## NaLiGa2Te4 (I-4)
r²SCAN results
strongest infrared line: 249 cm⁻¹
strength of the strongest infrared line: 569 km/mol per formula unit
strength per volume of all the infrared lines: 6.43 km/mol per Å³
share of the strongest infrared line in the strength of all: 34 %
highest vibration at Γ, without the longitudinal shift: 249 cm⁻¹